DFT results

- Dy$_2$NiSn$_6$ in Cmmm: r²SCAN ΔE$_f$ -0.49 eV atom⁻¹
- Pd$_2$SnGe in Pmn2$_1$: r²SCAN ΔE$_f$ -0.45 eV atom⁻¹
- FePt2 in C2/m: r²SCAN ΔE$_f$ -0.27 eV atom⁻¹
- V2Sn2S7Se in P3m1: optB86b-vdW (remark: doubtful: it includes the strain energy of another functional's geometry) ΔE$_f$ -0.68 eV atom⁻¹